We ran r²SCAN on U3Pd3Sb4 in I-43d and found that its bulk elastic modulus is 95 GPa. When Fe4CoSiB2 in I4/mcm is calculated with r²SCAN, the modulus of rigidity (G) is 110 GPa, the Young's modulus is 280 GPa, the Poisson's ratio is 0.28, the theoretical density is 7.11 g/cc, the B is 207 GPa and the universal anisotropy index A^U is 0.44. We ran r²SCAN on Sc2Mg6Zr in P6/mmm and found that its interband imaginary permittivity ε″ at 0.5 eV is 60, its interband imaginary permittivity ε″ at 0.75 eV is 46, its interband imaginary permittivity ε″ at 1 eV is 31, its interband imaginary permittivity ε″ at 1.25 eV is 26, its interband imaginary permittivity ε″ at 1.5 eV is 22 and its interband imaginary permittivity ε″ at 2 eV is 14. We ran r2SCAN+U on LaCo3O6 in C2/m and found that its one-dimensional rms displacement of La atoms at 0 K is 0.035 Å, its one-dimensional rms displacement of Co atoms at 0 K is 0.032 Å and its one-dimensional rms displacement of O atoms at 0 K is 0.049 Å. When Cs2HgSn3S8 in P212121 is calculated with r2SCAN+rVV10, the average Bader charge of Cs is 0.84 e, the average Bader charge of Hg is 0.53 e, the average Bader charge of Sn is 1.57 e and the average Bader charge of S is -0.86 e. We ran r²SCAN on BeCdO2 in I-42d (at 1.5 GPa) and found that its lattice parameter a is 4.662 Å, its lattice parameter c is 7.611 Å, its theoretical density is 6.161 g/cc, its average nearest-neighbor distance ⟨dNN⟩ is 1.799 Å, its shortest Be nearest-neighbour distance is 1.657 Å and its longest Be–X distance (X = first-shell neighbor) is 1.657 Å. We ran LDA on a neutral iridium-site vacancy in Ba2IrCu in R3m (28-atom cell) and found that its D(E) averaged from about 0.4 eV below to about 0.4 eV above EF is 0.739 states/eV per atom. We ran r²SCAN on ZnMoO4 in P-1 and found that its centre of the most intense infrared absorption band is 739 cm^-1, its integrated molar absorption coefficient of the strongest IR band is 775 km/mol, its IR intensity summed over all modes is 4096 km/mol and its ωLO,max is 1004 cm^-1. We ran r2SCAN+rVV10 on NaInTeS in Cc and found that its computed bandgap energy is 2.03 eV. We ran PBEsol+DMFT at 600 K with a fixed double counting on TcMn6Os in Amm2 (double counting: fixed, kelvin: 600) and found that its magnetic-ion character at the poorer band edge in DMFT, set to 0 if gapless or if a wide band determines the gap is 0.00 %. We ran r2SCAN+rVV10 on Ba2IrSnN in P4/mmm and found that its reflectance at a wavelength of 450 nm is 38 %, its reflectance at a wavelength of 550 nm is 48 %, its reflectance at a wavelength of 633 nm is 48 % and its reflectance at a wavelength of 650 nm is 50 %. We ran r²SCAN on CeSc3S6 in P2_1/m and found that its magnetization M is 0.10 μ_B/atom. When InGa3O6 in Cm is calculated with r²SCAN (remark: without LO-TO splitting), the top zone-centre optical mode is 769 cm^-1. We ran PET-OMat-S (machine-learned potential) on cobalt-site zinc in Heusler TaCo2Al (1 in 16) and found that its substitutional energy is 1.53 eV. We ran r²SCAN on Hf2GaGe in P21/m and found that its n(Hf 5d) per atom summed over filled states is 3.1, its centroid of the occupied Hf 5d PDOS (EF = 0) is -2.29 eV, its n(Ga 4s) per atom summed over filled states is 1.0, its centroid of the occupied Ga 4s PDOS (EF = 0) is -7.18 eV, its n(Ga 4p) per atom summed over filled states is 2.4 and its centroid of the occupied Ga 4p PDOS (EF = 0) is -3.26 eV. We ran rVV10 on Sn2WMoSe8 in P3m1 and found that its E_form is -0.19 eV atom⁻¹. When CdZn3Se3Te in P3m1 is calculated with r²SCAN, the computed bandgap energy is 0.91 eV. We ran r2SCAN with HSE06 band edges on a selenium self-interstitial in CdZn4Se5 in R3m and found that its E(+/0) - E_VBM is 0.36 eV and its E_CBM - E(+/0) is 1.54 eV. We ran r2SCAN+rVV10 on C7H2AgI3O2 in P2_1/c and found that its E_form is -0.04 eV atom⁻¹. We ran PET-OMat-S (machine-learned potential) on Sc3RuAg2 in P4/mmm (+2% uniaxial strain along [001], other dimensions held) and found that its wavenumber of the lowest-lying optical phonon at the Brillouin zone centre (negative if imaginary) is 71.10 cm^-1. When Gd2O2Se in P-3m1 (at 300 K) is calculated with r²SCAN, the lattice thermal conductivity is 13 W/m-K, the lattice thermal conductivity without isotope scattering is 14 W/m-K, the lattice thermal conductivity at a grain size of 100 nm is 8.1 W/m-K, the thermal diffusivity due to phonons is 6.4 mm²/s, the CV per unit volume is 2.01 MJ/(m³ K) and the anharmonic linewidth/frequency (heat-capacity-weighted, %) is 1.2. We ran r²SCAN on the (10-10) surface of NaAu3Sn4 in P63mc and found that its workfunction is 3.87 eV. We ran r2SCAN+rVV10 on thulium (0001)/aluminum nitride (10-10), coincidence cell 3 and found that its minimum distance across the interface d_min is 2.40 Å and its interfacial dipole is 0.0530 eV. We ran r²SCAN on NiPd2Sb4 in C2/m and found that its magnitude of the Pd quadrupole coupling constant is 42.4 MHz and its highest NQR transition frequency for Pd is 12.2 MHz. When CuCo5 in Cmmm is calculated with LDA (remark: doubtful: it includes the strain energy of another functional's geometry), the E_form is 0.13 eV atom⁻¹. When UNi2B2C(101) surface in I4/mmm (outermost layer half a plane of U, subsurface Ni) is calculated with r²SCAN, the directionally averaged tensile surface stress is 1.0 N/m. We ran r2SCAN with HSE06 band edges on In on Sn's site in Sn2O(CN2) in Pccn (remark: further charges may be stable) and found that its E(0/-) - E_VBM is 0.50 eV and its E_CBM - E(0/-) is 1.49 eV. We ran r2SCAN+U on AcMn3Cr4O12 in Im-3 and found that its magnitude of the Cr quadrupole coupling constant is 0.454 MHz, its highest NQR transition frequency for Cr is 0.227 MHz, its actinium electric field gradient (Vzz) is 0.00 ×10²¹ V/m², its oxygen electric field gradient (Vzz) is -6.07 ×10²¹ V/m², its O-site field-gradient asymmetry parameter is 0.11 and its magnitude of the O quadrupole coupling constant is 3.76 MHz. When BaAl4As2O12 in I4/m is calculated with r²SCAN, the n(As 4p) per atom summed over filled states is 1.2, the occupied As 4p band center relative to the valence band maximum is -5.56 eV, the n(O 2p) per atom summed over filled states is 5.1 and the occupied O 2p band center relative to the valence band maximum is -2.78 eV. We ran HSE06 on interstitial manganese in cubic diamond (C) and found that its 0–0 transition energy for electron capture starting from charge state +1 is 3.43 eV, its relaxation energy E_rel (electron capture, initial charge +1) is 0.42 eV, its average phonon energy for electron capture in charge state +1 is 48 meV, its lower-bound Huang-Rhys factor for capture of an electron by the defect with charge +1 is 8.7, its configuration-coordinate crossing-point barrier for electron capture by the +1 charge state is 5.40 eV and its peak emission energy Eem for electron capture at charge +1 (if radiative) is 3.01 eV. We ran r2SCAN+U shifted to the HSE06 gap on Ca2UF8 in I4/mmm and found that its energy at which direct absorption first reaches 1 per micrometre is 6.50 eV, its computed absorption onset relative to the band gap is 3.04 eV, its energy at which direct absorption first reaches 10 per micrometre is 7.00 eV, its direct contribution to the absorption coefficient at 589 nm is 0.00 per μm and its ideal solar cell efficiency for a 0.5 μm thick absorber with direct absorption only is 0.1 %. We ran HSE06 + SOC on electrons in LaSiP3 in P21/c and found that its Seebeck coefficient α for a doping density of 1e+18/cm³ at 300 K is -409 μV K⁻¹, its Seebeck coefficient α for a doping density of 1e+19/cm³ at 300 K is -218 μV K⁻¹, its Seebeck coefficient α for a doping density of 1e+20/cm³ at 300 K is -81 μV K⁻¹ and its Seebeck coefficient α for a doping density of 1e+21/cm³ at 300 K is -58 μV K⁻¹.